La3IrPt2Zn3 (P-62m, hexagonal) / r²SCAN / formation energy -0.87 eV per atom